Calculated properties

compound & space group & system & functional & remark & result & experimental value \\
\hline
SiP2O7 & Pa-3 & - & optB88-vdW & - & lattice constant a 7.688 Å & a = 7.46 Å (cubic high-temperature form, X-ray powder diffraction) \\
CeZrTaN3 & P2_1/m & - & r2SCAN & - & nearest neighbours (Ta–N) 2.15 Å; nearest neighbours (Zr–N) 2.27 Å; nearest neighbours (Ce–N) 2.40 Å & - \\
Ti5VC5 & C2/m & - & r2SCAN & - & interband ε2 (0.5 eV) 46; interband ε2 (0.75 eV) 30; interband ε2 (1 eV) 27; interband ε2 (1.25 eV) 25; interband ε2 (1.5 eV) 24; interband ε2 (2 eV) 18 & - \\
AcAgHg2F8 & I-4m2 & - & r2SCAN & - & mean Bader basin volume (Ag) 19.1 Å³; mean Bader basin volume (Hg) 17.6 Å³; mean Bader basin volume (Ac) 21.1 Å³; mean Bader basin volume (F) 13.7 Å³ & - \\
MgZnSi2As4 & I-4 & Cu_Zn & r²SCAN, against HSE06's band edges & - & defect's acceptor level, above the valence-band top 0.51 eV; defect's deepest level, from the nearer band edge 0.51 eV & - \\
RhNbO4 & Cmmm & - & PET-OMat-S (machine-learned potential) & - & volume 11.5 Å³/atom & - \\
Ba2PdP2 & C2/m & - & r²SCAN+rVV10 & - & interband ε2 (3 eV) 7.8; interband ε2 (5 eV) 6.5 & - \\
a-Si0.65La0.35O0.86N0.65 & - & - & r²SCAN+rVV10 & a learned potential made the glass & harmonic heat capacity (100 K) 0.178 J/(g K); harmonic heat capacity (150 K) 0.268 J/(g K); harmonic heat capacity (200 K) 0.344 J/(g K); harmonic heat capacity (250 K) 0.406 J/(g K); harmonic heat capacity (300 K) 0.456 J/(g K); harmonic heat capacity (400 K) 0.529 J/(g K) & - \\
SrCa2 & Immm & - & r2SCAN & - & elastic constant (C11) 29.5 GPa; elastic constant (C12) 14.3 GPa; elastic constant (C13) 2.8 GPa; elastic constant (C22) 19.8 GPa; elastic constant (C23) 13.5 GPa; elastic constant (C33) 29.8 GPa & - \\
CaNi2O4 & C2/c & - & r²SCAN+U & - & elastic constant (C46) -3.8 GPa & - \\
MgGe4Te5 & R-3m & - & r²SCAN+rVV10 & - & bulk modulus 54 GPa & - \\
Ag3InAl2Se6 & I-4 & - & PBEsol & - & energy of formation -0.50 eV/atom & - \\
Ni6GeP2 & P-62c & - & r2SCAN & - & bulk modulus 202 GPa & - \\
Pd2Al & Pnma & (001) surface plane, top layer Pd, then Al & r2SCAN & - & work function 4.48 eV & - \\
gamma-PdCl2 & - & - & r²SCAN+rVV10 & without LO-TO splitting & top optical phonon 338 cm-1 & - \\
Sr3Rh8B6 & Fmmm & - & r2SCAN & - & plasma energy 3.3 eV; root mean square Fermi speed 0.47 ×10⁶ m/s; coupling weighted logarithmic mean phonon energy 27 meV; coupling weighted root mean square phonon energy 38 meV; lambda times mean square phonon energy 420 meV²; phonon energy below which half of lambda lies 23 meV & - \\
HfTiZn & I4mm & - & r2SCAN & - & states at the Fermi level per eV per atom of its element (Hf 5d) 0.68; states at the Fermi level per eV per atom of its element (Ti 3d) 1.18; states at the Fermi level per eV per atom of its element (Zn 3d) 0.017 & - \\
C19H14FN3O3 & P-1 & - & r²SCAN+rVV10 & - & energy above hull 360 meV/atom; cohesive energy 5.16 eV/atom; density 1.47 g/cm³ & - \\
K3TaSeTe3 & R3m & Ti substituting for Ta, 1 in 4 & HSE06 & - & computed widest gap near the Fermi level 1.994 eV; computed gap between filled and empty levels 0.000 eV & - \\
Hf2Co2Pt2ZnAl & P-4m2 & - & r2SCAN & metallic, and in good metals electrons carry most of the heat & bulk over shear modulus 2.55; longitudinal sound speed 4.57 km/s; transverse sound speed 2.32 km/s; mean sound speed 2.60 km/s; Debye temperature 313 K; minimum lattice thermal conductivity 0.83 W/(m K) & - \\
V3HfCN3 & P4/mmm & in the Ti3HfCN3 lattice & rVV10 & doubtful & computed band gap 0.00 eV & - \\
WPd3 & Pmmn & - & r2SCAN & - & resistivity times mean free path along worst axis 31.1 ×10⁻¹⁶ Ω m² & - \\
Rb4Ac3PuS8 & R-3m & - & r²SCAN+rVV10 & - & mean electron mass 13.00 m_e & - \\
MnCo2B2 & Cmmm & - & r2SCAN & - & gain of a spin spiral over the lowest collinear order 0.0 meV per magnetic atom; twist of the spin spiral 0 ° per nm; angle from collinear of the spiral's nearest spins that turn 0.00 °; share of a twist's cost that competing couplings take away 15 % & - \\